Computed values

LaCuTe2 in Pnma, No. 62, (001) face
functional: r2SCAN+rVV10
specific surface energy: 0.41 J m-2

MgAl2O4(110) with an InSb(110) overlayer
functional: r2SCAN+rVV10
work of separation W_sep: 0.54 J m-2
shortest nearest-neighbor distance across the interface: 2.17 Å
potential step due to the interface dipole: 0.09 eV

FeAs2O in Pmc2_1, No. 26, neutral vacancy on the O sublattice, 32-atom simulation cell
functional: HSE03
calculated widest DOS gap near the Fermi level EF: 0.894 eV
calculated HOMO-LUMO gap: 0.894 eV
total spin moment ms of the cell: 0.000 μ_B
largest single-site spin moment (m_max): 3.416 μ_B

Na2ThPuSe4 in P2/m
functional: r2SCAN+rVV10
magnitude of the spin contribution to the plutonium magnetic moment in the presence of SOC: 4.97 μ_B

ScNiBC in P4/nmm, No. 129
functional: r²SCAN
C_abs/V of a small sphere in water (400–700 nm): 15 μm²/μm³
C_abs/V of a small sphere in water (700–1350 nm): 5.4 μm²/μm³

Cs2AuH2 in Cmce, No. 64
functional: r2SCAN+rVV10
D_calc: 4.10 g/cc
formation energy with respect to competing phases: 57 meV/atom
cohesive energy: 2.26 eV atom⁻¹
electronic DOS g(EF): 0.29 per eV per atom

Ba2SrLaS4 in P2/m, No. 10
functional: r2SCAN+rVV10
remark: metallic, and in good metals electrons carry most of the heat
K/μ: 1.74
longitudinal sound velocity vL: 4.76 km/s
speed of sound (transverse waves): 2.71 km/s
mean acoustic wave velocity: 3.02 km/s
Debye temperature θD: 293 K
minimum lattice contribution to the thermal conductivity: 0.60 W/(m K)

Ba2Ni2Si in R-3m
functional: r2SCAN+rVV10
D_calc: 5.32 g/cc

NiAs-type MnSb in P63/mmc
functional: r²SCAN
rms displacement of Mn along c at 298 K: 0.087 Å
u_rms of Mn perpendicular to c at 298 K: 0.099 Å
rms displacement of Sb along c at 298 K: 0.101 Å
u_rms of Sb perpendicular to c at 298 K: 0.088 Å

Ag2RhF6 in P4_2/mnm, No. 136, neutral vacancy on the Ag sublattice, Ag-rich limit
functional: r²SCAN
formation energy before geometry optimization: 1.68 eV
Δμ_tot: 1 μ_B

K2AgFeCl6 in P2_1/c, No. 14
functional: r2SCAN+U+rVV10
largest magnetic moment from the spin density integrated over an atomic sphere: 4.02 μ_B
average spin splitting in the highest 1 eV of occupied states: 0.015 eV
average spin splitting within 1 eV above the conduction band minimum: 0.005 eV
E(best non-AM order) − E(best AM order): 0.4 meV per magnetic atom

Ti2ZnN MAX phase
functional: G₀W₀@r2SCAN
excited-electron lifetime at 2 eV from one-shot GW: 4.5 fs
mean free path for inelastic scattering of 2 eV electrons at the G0W0 level: 1.2 nm
mean free path for inelastic scattering of 5 eV electrons at the G0W0 level: 0.4 nm
G0W0 quasiparticle lifetime of holes 2 eV below the Fermi level: 3.2 fs
hole IMFP at 2 eV (G0W0): 0.8 nm

vanadium dioxide in C2/c, No. 15
functional: r2SCAN+U
hull distance: 22 meV/atom
D_calc: 3.85 g/cc
experiment: VO2 (P21/c): density = 4.68 g/cm³

La8Co2C in C2/m
functional: r²SCAN
enthalpy of formation: -0.02 eV atom⁻¹

MoSCl in F-43m, No. 216
functional: r²SCAN
Bader partial charge averaged over Mo sites: 1.28 e
Bader partial charge averaged over S sites: -0.67 e
Bader partial charge averaged over Cl sites: -0.61 e

SrAg2Y in Fm-3m, No. 225
functional: HSE
remark: without LO-TO splitting
ω_max(Γ): 143 1/cm

K2Ca2US6 in C2/m, No. 12
functional: r2SCAN+rVV10 shifted to the HSE06 gap
calculated blueshift of the absorption onset from the bandgap: 0.40 eV
direct-transition absorption onset at α = 10 × 10⁴ cm⁻¹: 3.00 eV
absorption coefficient at 589 nm from direct transitions: 0.00 per μm
theoretical maximum power conversion efficiency of a 0.5 μm thick solar cell from direct absorption: 7.5 %

La2Co12P7 in P-6, No. 174
functional: r²SCAN
magnetic moment per atom: 0.45 μB/atom

Y2MgSe4 in Fd-3m, No. 227, Y-site Zr
functional: DD-RSH-CAM
remark: further charges may be stable
donor level (+/0) above Ev: 2.24 eV
donor ionization energy (+/0): 0.42 eV

CsCuH2F8 in C2/m, No. 12
functional: r²SCAN
b-axis electron effective mass: 6.7 m_e
a-axis electron effective mass: 9.0 m_e

Rb3As2Br9 in P-3m1, No. 164
functional: HSE
calculated electronic band gap: 2.44 eV

Zn2In2S5 in R3m, No. 160
functional: r2SCAN + spin-orbit coupling
valence-band spin splitting: 0.00 meV
conduction band spin-splitting energy: 0.00 meV
SOC-induced spin-splitting parameter α (conduction band): 0.07 eV Å

HfTi5Ru6 in Immm, No. 71
functional: r²SCAN
density of electronic states at εF: 0.19 per eV per atom

HoNiSb in F-43m, No. 216
functional: MS2
enthalpy of formation: -0.91 eV atom⁻¹

PrPdGa in Pnma
functional: r²SCAN
Bader partial charge averaged over Pr sites: 1.45 e
Bader partial charge averaged over Pd sites: -1.20 e
Bader partial charge averaged over Ga sites: -0.25 e

Y2PdIn in P4/mmm, No. 123
functional: r²SCAN
nearest-neighbour Y–Pd distance: 3.03 Å
nearest-neighbour Y–In distance: 3.28 Å

Mg3Ga2Al3 in P6_3/mmc, No. 194
functional: r²SCAN
Ga-site Vzz: -6.03 ×10²¹ V/m²
Ga quadrupolar asymmetry parameter ηQ: 0.00
Ga quadrupolar coupling constant CQ (absolute value): 24.9 MHz
position of the highest-frequency peak in the gallium NQR spectrum: 12.5 MHz
Al-site Vzz: -0.77 ×10²¹ V/m²
Al quadrupolar asymmetry parameter ηQ: 0.50

Na2BaCoV2O8 in P-3, No. 147
functional: r2SCAN+U
enthalpy of formation: -2.45 eV atom⁻¹

CdZn5O6 in P3m1
functional: GGA-PBEsol
lowest zone-center optical phonon frequency (negative if imaginary): 34.96 1/cm
average κL at 300 K: 13.26 W/(m K)
lattice thermal conductivity perpendicular to the c axis at 300 K: 16.58 W/(m K)
average κL at 300 K (isotopically pure): 14.22 W/(m K)

CsTbSiS4 in P2_12_12_1, No. 19, (011) face, terminated by S (out of 3 S), with a half layer of Tb, S, Si, 2 S (out of 3 S) and Cs beneath, from the bulk band edges
functional: r2SCAN+rVV10
remark: 4f levels left out
surface ionisation energy: 6.05 eV

alpha-gallium nitride, Ga-site Mn
functional: r2SCAN with HSE06 band edges
N_unpaired (q = +2): 2
N_unpaired (q = +1): 3
N_unpaired (q = 0): 4
N_unpaired (q = -1): 5

Dy3Si3O10F in P2_1/c, No. 14
functional: r²SCAN
Bader partial charge averaged over Dy sites: 2.30 e
Bader partial charge averaged over Si sites: 3.32 e
Bader partial charge averaged over O sites: -1.60 e
Bader partial charge averaged over F sites: -0.81 e